crystal; symmetry; theory; electron-phonon mass enhancement parameter λ at the r2SCAN level, after any spin-orbit coupling correction
TiAl₃; I4/mmm; linear response in r²SCAN; 0.14